Fd-3m C(100) on R-3m Ba2NF(10-14) by r²SCAN+rVV10 => minimum interfacial distance 1.27 Å
ZnAlAsSe (R3m), As on Se's site, in the growth that favours it most by r²SCAN with HSE06 band edges => formation energy at the VBM for charge state 0 0.98 eV, formation energy at the VBM for charge state -1 1.21 eV
Ag₃IO₆ (C2/m) by r²SCAN => 4d orbital population per Ag atom (occupied states) 9.6, mean energy of the filled silver 4d states measured from the valence band edge -2.44 eV, 5p orbital population per I atom (occupied states) 1.5, mean energy of the filled iodine 5p states measured from the valence band edge -7.02 eV, 2p orbital population per O atom (occupied states) 4.9, mean energy of the filled oxygen 2p states measured from the valence band edge -3.41 eV
ScNbCo2Sb2 (Pmn21) by r²SCAN shifted to the HSE06 gap => calculated absorption onset relative to the band gap 0.54 eV, lowest photon energy with direct absorption coefficient α_dir ≥ 10 μm⁻¹ 1.94 eV, α_direct at λ = 589 nm 20 per μm, η_max of an ideal 0.5 μm thick solar cell (direct transitions only) 18.8 %